Calculated properties

Formula; Method; Remark; Result
junction between Zn0.3125Cd0.125Mg0.5625S0.4375Se0.5625 and CdS0.75Se0.125Te0.125, (110) orientation, at the in-plane lattice constant of InP; HSE06 with spin–orbit coupling; -; "ΔE_c (second layer relative to the first layer) -0.704 eV; ΔE_v (first layer relative to the second layer) -0.518 eV; calculated E_g(first layer) 2.78 eV; calculated E_g(second layer) 1.55 eV"
junction between Hg0.6875Zn0.3125S0.375Te0.625 and Zn0.0625Cd0.5625Mg0.375S0.375Te0.625, (001) orientation, at the in-plane lattice constant of ZnTe; HSE06 with spin–orbit coupling; -; "ΔE_c (second layer relative to the first layer) 0.967 eV; ΔE_v (first layer relative to the second layer) 0.389 eV; calculated E_g(first layer) 0.358 eV; calculated E_g(second layer) 1.715 eV"
CdSe0.125Te0.875/MgTe on CdTe(001); HSE06 with spin–orbit coupling; -; "ΔE_c (second layer relative to the first layer) 1.165 eV; ΔE_v (first layer relative to the second layer) 0.628 eV; calculated E_g(first layer) 1.141 eV; calculated E_g(second layer) 2.935 eV"
GaAs0.5625Sb0.4375/GaAs0.75P0.25 on GaAs(001); HSE06 with spin–orbit coupling; -; "ΔE_c (second layer relative to the first layer) -0.014 eV; ΔE_v (first layer relative to the second layer) 0.654 eV; calculated E_g(first layer) 0.866 eV; calculated E_g(second layer) 1.506 eV"
junction between Al0.1875Ga0.8125Sb and InAs, (001) orientation, at the in-plane lattice constant of InAs; HSE06 with spin–orbit coupling; -; "ΔE_c (second layer relative to the first layer) -1.035 eV; ΔE_v (first layer relative to the second layer) 0.525 eV; calculated E_g(first layer) 0.810 eV; calculated E_g(second layer) 0.300 eV"
junction between KTa0.75Nb0.25O3 and Y0.5Bi0.5ScO3, (001) orientation, at the in-plane lattice constant of SrHf0.5Sn0.5O3; a dielectric-dependent hybrid with spin–orbit coupling; this method failed a lab check: barrier for electrons; ΔE_c (second layer relative to the first layer) 1.334 eV
Sr0.5Pb0.5ZrO3/La0.5Bi0.5Sc0.25Lu0.75O3 on PbHfO3(001); a dielectric-dependent hybrid with spin–orbit coupling; this method failed a lab check: barrier for electrons; ΔE_c (second layer relative to the first layer) -0.522 eV
junction between GaSb and In0.5625Al0.4375As0.8125Sb0.1875, (001) orientation, at the in-plane lattice constant of GaSb; HSE06 with spin–orbit coupling; -; "ΔE_c (second layer relative to the first layer) -0.345 eV; ΔE_v (first layer relative to the second layer) 0.550 eV; calculated E_g(first layer) 0.589 eV; calculated E_g(second layer) 0.795 eV"